Computed values

DFT (r2SCAN) run on rhombohedral MgGeSb2 [R-3m, rhombohedral] finished: cell volume (hexagonal axes) = 299.2 Å³, number of atoms in the cell = 12